## RbInW2O8 [P-3m1]
r²SCAN results
crystallographic density D_x: 5.10 g/cm^3
energy above the lowest-energy combination of other phases: 18 meV per atom
E_coh per atom: 5.73 eV/atom

## β-Ga2O3 [C2/m], carbon-titanium pair (CO–TiGa)
HSE results
remark: C_O–Ti_Ga(+6) has rearranged away from the named sites; C_O–Ti_Ga(+6) may not be converged; the host may rearrange around C_O–Ti_Ga(+5); C_O–Ti_Ga(+5) may not be converged; the host may rearrange around C_O–Ti_Ga(+6)
(6+/5+) thermodynamic transition level above the valence band edge: 0.87 eV
(6+/5+) thermodynamic transition level below the conduction band edge: 3.31 eV